Crystal & Space group & Method & Long-wavelength refractive index & ε$_∞$ & Refractive index at 589 nm & Zero-frequency electronic birefringence Δn(0) & Birefringence value (Δn) at λ = 589 nm & V$_d$ \\
\hline
C$_{10}$H$_{28}$Cl$_4$P$_4$Si & P$\bar{1}$, #2 & r²SCAN+rVV10 shifted to the HSE06 gap & 1.73 & 3.00 & 1.76 & 0.042 & 0.047 & 38 \\